First-principles data

Crystal & Symmetry & System & Method & Mean lattice thermal conductivity in grains of 20 nm at 300 K by the Boltzmann equation in a learned potential [W/(m K)] \\
\hline
MgSe & Fm-3m & temperature: 300, grain: 20 & Boltzmann equation in PET-MAD, on a structure that the potential relaxed and DFT didn't & 3.42 \\